Simulation summary

Calculations on rhombohedral Ge3Sn in No. 160 with SevenNet-l3i5 (machine-learned potential) yield a unit-cell volume (hexagonal axes) of 316.0 Å³ and a number of formula units Z of 3.
Calculations on tetragonal RhAu8 in No. 139 with PBEsol yield a cell volume V of 298.7 Å³ and a number of atoms in the cell of 18.
Calculations on monoclinic Li3Sb2(PO4)3 in No. 14 with r2SCAN yield a unit cell volume (80 atoms) of 1031 Å³.
With r2SCAN, we obtain for Sr2Pd5Zn4 in Fmmm a cell volume (44 atoms) of 857.1 Å³.
Calculations on monoclinic MgSnGe2Sb4 in No. 8 with PBE yield a unit cell volume of 445.0 Å³ and a number of formula units Z of 2.
With PBEsol, we obtain for Hg5S4Te in I-4m2 a unit cell volume of 544.1 Å³, a number of formula units Z of 2 and a volume per atom of 27.20 Å³.
Calculations on trigonal Ba3Pd9SbP2 in No. 164 with r2SCAN yield a unit-cell volume (Z = 1) of 330.6 Å³ and a volume per atom of 22.04 Å³.
Calculations on tetragonal LiCuFeF6 in No. 102 with r2SCAN yield a volume of the unit cell (Z = 2) of 198.4 Å³.
Calculations on orthorhombic MnPt3Cu in No. 63 with r2SCAN (remark: not the ground state) yield a volume of the conventional unit cell (Z = 4) of 286.8 Å³ and a volume per atom of 14.34 Å³.
With PBEsol, we obtain for rhombohedral MgS2 in No. 166 a volume of the unit cell (hexagonal axes, 9 atoms) of 182.1 Å³.
Calculations on CsPb2F5 in I4/mmm with rev-vdW-DF2 yield a volume of the unit cell of 306.8 Å³ and a number of formula units Z of 2.
Calculations on tetragonal TaFeNiAl in No. 119 with PBEsol yield a volume of the unit cell (Z = 2) of 102.8 Å³ and a volume per atom of 12.85 Å³.
With r2SCAN+SOC, we obtain for monoclinic Ca2Zn3Al in No. 8 a unit cell volume of 253.6 Å³ and a number of formula units Z of 2.
Calculations on monoclinic Fe2GeSe5 in No. 5 with BEEF-vdW yield a cell volume of 425.4 Å³ and a number of formula units Z of 2.
With PBEsol, we obtain for Sn in Pm-3m a cell volume (1 atom) of 27.87 Å³ and a volume per atom of 27.87 Å³.
Calculations on monoclinic LuBi3O6 in No. 13 with r2SCAN yield a unit cell volume of 338.2 Å³ and a number of formula units Z of 2.
With B3LYP, we obtain for monoclinic Na3CuAgAuC6 in No. 8 a volume of the unit cell of 458.7 Å³ and a number of formula units Z of 2.
With PBEsol, we obtain for tetragonal Au2CuSnTe4 in No. 121 a cell volume (16 atoms) of 473.5 Å³.
With PET-OMat-S (machine-learned potential), we obtain for Ca2Zn4AlGa3 in C222 a volume of the unit cell of 390.6 Å³ and a number of atoms in the cell of 20.
With rSCAN, we obtain for rock-salt ZrN in No. 225 a unit cell volume of 96.19 Å³ and a number of formula units Z of 4.
With LDA, we obtain for hexagonal CrCo in No. 187 a volume of the conventional unit cell (2 atoms) of 20.41 Å³.
With PET-OMat-S (machine-learned potential), we obtain for rhombohedral SrBaAsCl in No. 160 a volume of the conventional unit cell (hexagonal axes) of 418.3 Å³ and a number of atoms in the cell of 12.
With r2SCAN, we obtain for monoclinic Hf3ZrSe8 in No. 10 a cell volume V of 304.7 Å³ and a number of formula units Z of 1.
With r2SCAN, we obtain for Nb4MoMn in P4/mmm a cell volume (6 atoms) of 98.16 Å³.
With HSE06, we obtain for orthorhombic TaNb2W2Ti in No. 65 a unit cell volume (Z = 2) of 203.6 Å³.
With PET-OMAD-S (machine-learned potential), we obtain for rhombohedral InGa6Sb7 in No. 160 a cell volume (hexagonal axes) of 1233 Å³, a number of formula units Z of 3 and a volume per atom of 29.37 Å³.
Calculations on cubic GaN with PBE yield a cell volume V (8 atoms) of 94.11 Å³.
Calculations on cubic CeAl2 in No. 227 with r2SCANh yield a unit cell volume (24 atoms) of 522.7 Å³.
With r2SCAN, we obtain for cubic Tl2CdPdF6 in No. 225 a volume of the unit cell (Z = 4) of 664.0 Å³ and a volume per atom of 16.60 Å³.
Calculations on cubic K2NbSbO6 in No. 225 with PET-OMAD-S (machine-learned potential) yield a volume of the unit cell of 505.8 Å³ and a number of atoms in the cell of 40.
Calculations on monoclinic In2Ga3P5 in No. 8 with PET-OMat-S (machine-learned potential) yield a cell volume V of 459.2 Å³, a number of formula units Z of 2 and a volume per atom of 22.96 Å³.
Calculations on monoclinic Sr2GeSe4 in No. 11 with SevenNet-l3i5 (machine-learned potential) yield a conventional cell volume (14 atoms) of 410.9 Å³.